Calculations on TaW3Se5Te3 [P3m1] with HSE06 yield an electronic DOS in a window of about ±0.4 eV centered on the Fermi energy of 0.192 states/eV per atom.

With r2SCAN, we obtain for Ga3MgCa3 [Cmcm] a modulus of rigidity of 24.4 GPa, a Young modulus of 61.2 GPa, a Poisson's ratio (μ) of 0.25, a crystallographic density Dx of 3.28 g/cm3, a B of 41.1 GPa and a universal anisotropic index of 0.35.

With r²SCAN+rVV10, we obtain for Ni2Pt3Fe [P-1] (P-1 order) (remark: doubtful: it includes the strain energy of another functional's geometry) an energy difference ΔE with respect to the C2/m ordered configuration of -16.81 meV/atom.

Calculations on AlInP2S8 [P222] with r²SCAN+rVV10 yield a heat of formation of -0.53 eV per atom.